Calculated properties

Ti15ZrN16 in #229
functional: DFT (r2SCAN)
unit cell volume: 618.2 Å³
number of atoms in the cell: 64
volume per atom: 9.660 Å³

Y4As3 in #166
functional: optB86b-vdW
unit cell volume (hexagonal axes): 551.9 Å³
number of atoms in the cell: 21

BiTeF in #186
functional: PBEsol+SOC
volume of the unit cell: 160.1 Å³
number of formula units Z: 2
volume per atom: 26.68 Å³

K2GeTe4 in P21/c
functional: DFT (r2SCAN)
conventional cell volume (Z = 4): 1078 Å³

Ir2Hf2GeTe in #115
functional: DFT (PBE)
conventional cell volume: 122.3 Å³
number of formula units Z: 1
volume per atom: 20.38 Å³

MgPbCdO2ICl in Cm
functional: MS-B86bl
cell volume V (14 atoms): 346.6 Å³

CoNi2Si6 in C2/c
functional: DFT (PBEsol)
unit cell volume (36 atoms): 457.6 Å³
volume per atom: 12.71 Å³

AlLa3Se6 in #36
functional: hybrid DFT (HSE06)
unit cell volume: 1180 Å³
number of atoms in the cell: 40
volume per atom: 29.50 Å³

Ca4Ag4Bi3Sb in Pm
functional: SevenNet-l3i5 (machine-learned potential)
volume of the unit cell: 322.1 Å³
number of atoms in the cell: 12

YGaN2 in #115
functional: PET-OMat-S (machine-learned potential)
unit cell volume (Z = 1): 59.81 Å³

AgCNTe in #58
functional: DFT (r2SCAN)
volume of the unit cell: 412.1 Å³
number of atoms in the cell: 16

Pt6Ti2B in #225
functional: GAM
unit cell volume: 538.0 Å³
number of atoms in the cell: 36

HgZn2CdSe3Te in #8
functional: PET-OMAD-S (machine-learned potential)
unit cell volume: 426.4 Å³
number of atoms in the cell: 16

GaZr2Sb3 in #115
functional: DFT (r2SCAN)
conventional cell volume: 135.6 Å³
number of formula units Z: 1

CsBaNb22Bi4 in P4mm
functional: r2SCAN+rVV10
unit cell volume (Z = 1): 670.6 Å³

IrTiO4 in #47
functional: DFT (PBEsol)
unit cell volume: 251.5 Å³
number of formula units Z: 4

Au3Cs3As2 in #166
functional: r2SCAN+rVV10
cell volume V (hexagonal axes): 775.7 Å³
number of formula units Z: 3

Co4Zr3Ge2Si2 in #71
functional: r2SCAN+rVV10
unit-cell volume: 312.5 Å³
number of formula units Z: 2
volume per atom: 14.20 Å³

Cu2ThAs2 in #164
functional: MACE-MPA-0 (machine-learned potential)
volume of the conventional unit cell (Z = 1): 100.4 Å³

BaCaO4 in #29
functional: DFT (r2SCAN)
unit cell volume (24 atoms): 357.8 Å³

Al2AuLa in #12
functional: DFT (r2SCAN)
unit-cell volume (Z = 2): 181.2 Å³

Bi4Mg2CaBa in #74
functional: SevenNet-0 (machine-learned potential)
unit cell volume: 1068 Å³
number of atoms in the cell: 32

CuRuNb in #107
functional: DFT (PBEsol)
conventional cell volume: 85.72 Å³
number of formula units Z: 2
volume per atom: 14.29 Å³

Li9Sb2As in #71
functional: MACE-MPA-0 (machine-learned potential)
conventional cell volume (24 atoms): 398.3 Å³